Y2RhCu in Fm-3m, No. 225 was studied in r2SCAN, where its reflectance (450 nm) equals 41 %, its reflectance (550 nm) equals 39 %, its reflectance (633 nm) equals 46 % and its reflectance (650 nm) equals 47 %.
HfNbS4 in P2/m, No. 10 was studied in r2SCAN+rVV10, where its quadrupole coupling size (Nb) equals 38.8 MHz and its highest NQR line (Nb) equals 6.37 MHz.
Sr8P5Te in I-4, No. 82 was studied in r2SCAN+rVV10, where its interband ε2 (0.5 eV) equals 11, its interband ε2 (0.75 eV) equals 6.3, its interband ε2 (1 eV) equals 1.6, its interband ε2 (1.25 eV) equals 0.49, its interband ε2 (1.5 eV) equals 0.27 and its interband ε2 (2 eV) equals 0.06.
TiPd4Pt3 in Immm, No. 71 was studied in r2SCAN, where its states at Fermi level with spin-orbit coupling equals 0.75 per eV per atom.
Within OFR2, CaLuRh2 in P4/mmm, No. 123 is found to have a formation energy of -0.62 eV per atom.
Cs2CaU2O7 in I4/mmm, No. 139 was studied in r2SCAN+U, where its field gradient Vzz (Cs) equals 4.13 ×10²¹ V/m², its field gradient's asymmetry (Cs) equals 0.00, its quadrupole coupling size (Cs) equals 0.342 MHz, its highest NQR line (Cs) equals 0.073 MHz, its field gradient Vzz (Ca) equals -0.095 ×10²¹ V/m² and its field gradient's asymmetry (Ca) equals 0.00.
Within SevenNet-l3i5+D3(BJ) (machine-learned potential), the BaCdBiF(100) surface in P4/nmm, No. 129 (4.6 Å film) is found to have a surface energy of 0.50 J/m².
La2Si3O9 in P63/m, No. 176 was studied in r2SCAN, where its elastic constant (C11) equals 110 GPa, its elastic constant (C12) equals 39.6 GPa, its elastic constant (C13) equals 32.0 GPa, its elastic constant (C33) equals 109 GPa and its elastic constant (C44) equals 25.7 GPa.
Rh2Pt3 in R-3m, No. 166 was studied in PET-OMat-S (machine-learned potential), where its formation energy equals -0.02 eV per atom.
An Al interstitial in PtS2 in P-3m1, No. 164 was studied in r2SCAN+rVV10, against HSE06's band edges (remark: relaxed again to a c axis 8% longer than its try's), where its defect's donor level, below the conduction-band bottom equals 0.04 eV and its defect's deepest level, from the nearer band edge equals 0.60 eV.
AlV3O9 in C2/c, No. 15 was studied in r2SCAN, where its formation energy equals -2.65 eV per atom.
Pr on Sr's site in Sr2GaAlSe5 in Cmc21 (site 4a at 0 0.12 0.38) was studied in HSE06 (remark: 4f levels left out), where its transition level above valence band (+1/0) equals 2.24 eV and its transition level below conduction band (+1/0) equals 0.03 eV.
PrZr2F11 in Ibam, No. 72 was studied in r2SCAN shifted to the HSE06 gap (remark: 4f levels left out), where its onset of direct absorption at 1 per μm equals 8.63 eV, its calculated onset above band gap equals 0.32 eV, its onset of direct absorption at 10 per μm equals 8.97 eV, its direct absorption at 589 nm equals 0.00 per μm and its efficiency of an ideal solar cell 0.5 μm thick by direct absorption equals 0.0 %.
Within r2SCAN, largely disordered Pt3Lu on amorphous HfO2 (remark: a learned potential made the glass) is found to have a work function of the parted electrode of 3.603 eV and a unrelaxed work of separation of 3.698 J/m².
Within r2SCAN with spin–orbit coupling, MgSc2HfN4 in P2/m, No. 10 (remark: The undoped crystal's own electrons and holes change the coefficient by 10 μV/K or more up to 10¹⁸ per cm³ at 300 K, up to 10²⁰ at 600 K and up to 10²⁰ at 900 K, and the second set's often at heavier doping and lower temperature too. Those values, of which some even have their sign reversed, hang on the gap, and on giving electrons and holes the same relaxation time. r2SCAN usually makes a gap too narrow. HSE06 gives these bands a gap of 0.72 eV) is found to have a undoped Seebeck coefficient (third, 300 K) of 380 μV/K, a undoped Seebeck coefficient (third, 600 K) of 316 μV/K and a undoped Seebeck coefficient (third, 900 K) of 292 μV/K.
Within r2SCAN, Sc4Mg5Zr4 in I4/m, No. 87 is found to have a mean Bader charge (Sc) of 0.71 e, a mean Bader charge (Mg) of 0.11 e and a mean Bader charge (Zr) of -0.85 e.
Ti2Ir5Ge in Pbam, No. 55 was studied in r2SCAN, where its plasma frequency equals 2.45 eV, its rms Fermi velocity equals 2.98 ×10⁵ m/s, its resistivity times mean free path equals 26.5 ×10⁻¹⁶ Ω m², its lowest plasma frequency equals 2.05 eV, its highest plasma frequency equals 2.98 eV and its resistivity times mean free path along best axis equals 18.6 ×10⁻¹⁶ Ω m².
monolayer hafnium diselenide stacked on monolayer MoSSe was studied in HSE06 with r2SCAN's spin-orbit shift, where its calculated lower sheet's gap equals 1.94 eV and its calculated upper sheet's gap equals 1.13 eV.
CaRh2ZnSi in I4mm (at 5 GPa) was studied in PBEsol, where its lowest optical phonon at the zone centre (negative if imaginary) equals 138.9 cm⁻¹.
Li2Si in R-3m, No. 166 was studied in r2SCAN with spin–orbit coupling (remark: The undoped crystal's own electrons and holes change the coefficient by 10 μV/K or more up to 10²¹ per cm³ at 300 K, up to 10²¹ at 600 K and up to 10²¹ at 900 K, and the second set's often at heavier doping and lower temperature too. Those values, of which some even have their sign reversed, hang on the overlap, and on giving electrons and holes the same relaxation time. r2SCAN can close a real gap. HSE06 gives these bands no gap), where its undoped carriers of each sign (300 K) equals 4e+21 per cm³, its undoped carriers of each sign (600 K) equals 4e+21 per cm³ and its undoped carriers of each sign (900 K) equals 4e+21 per cm³.
Ca3NiAl3Si2 in P-62m, No. 189 was studied in r2SCAN (remark: metallic, and in good metals electrons carry most of the heat), where its electronic thermal conductivity by Wiedemann Franz at 300 K equals 20 W/(m K), its bulk over shear modulus equals 1.29, its longitudinal sound speed equals 7.04 km/s, its transverse sound speed equals 4.35 km/s, its mean sound speed equals 4.80 km/s, its Debye temperature equals 530 K and its minimum lattice thermal conductivity equals 1.2 W/(m K).
Within HSE06+BSE, Na2LiRhH6 in P-3m1, No. 164 (-0.8% biaxial strain in the (0001) plane) is found to have an energy of the lowest bright exciton of 3.611 eV and a refractive index at 589 nm with excitons of 2.073.
Ca2Ti3O8 in C2/m, No. 12 was studied in r2SCAN, where its elastic constant (C44) equals 65.1 GPa, its elastic constant (C55) equals 73.2 GPa, its elastic constant (C66) equals 30.6 GPa, its elastic constant (C15) equals 0.0 GPa, its elastic constant (C25) equals 0.9 GPa and its elastic constant (C35) equals -25.0 GPa.
Within r2SCAN+rVV10, CrSeBr in P3m1, No. 156 is found to have an electron density of states mass of 2.7 m_e, an effective density of conduction states at 300 K of 1.1e+20 per cm³, a distance to the next conduction band of its spin of 0.02 eV, a distance to the conduction bottom of the other spin of 0.74 eV, a hole mass of 1.6 m_e and a hole density of states mass of 2.4 m_e.
Within r2SCAN, MgGa3Al2 in Cmmm is found to have a shear modulus of 17.8 GPa, a Young's modulus of 48.9 GPa, a Poisson ratio of 0.37, a density of 4.62 g/cm³, a hydrostatic bulk modulus of 64.5 GPa and a universal anisotropy index of 0.30.
Within B3LYP, TiSnPtSe6 in P312 (at 2 GPa) (remark: doubtful) is found to have a calculated smallest direct gap of 1.091 eV.
Within HSE06, Tl2Mn2VSe4 in C2/m, No. 12 is found to have a calculated band gap of 1.71 eV.
Within r2SCANh, Hg2SnSiP4 in I-4, No. 82 is found to have a calculated band gap of 1.29 eV.
KGaTe2 in I-42d, No. 122 was studied in G₀W₀@r2SCAN, where its calculated excess of the least direct gap over the band gap by G0W0, before the exciton equals 0.00 eV.
CoPtNi2Si4 in Pm, No. 6 (+2% uniaxial strain along [100]) was studied in PBEsol, where its calculated band gap equals 0.00 eV.
Within r2SCAN, LaNbO3 in P4/mbm, No. 127 is found to have a formation energy of -3.01 eV per atom.
P-6m2 WC(10-10) on F-43m ZnS(110) was studied in r2SCAN+rVV10 (remark: this method failed a lab check: work of separation), where its work of separation equals 1.05 J/m².